Simulation summary

r2SCAN run on Ca2NiPtP2 [Pmc21], interstitial Mg finished: Mg binding energy (one added atom) = -1.55 eV, single-Mg insertion potential = -0.77 V, volume change on inserting one Mg atom = 11.2 Å³, change in total magnetic moment of the cell on adding one Mg atom = 0.00 Bohr magnetons